Computed values

| Formula | Space group | Method | Unit cell volume (Z = 4) [Å³] |
|---|---|---|---|
| cubic VIrSn | F-43m | PET-OMat-S (machine-learned potential) | 226.5 |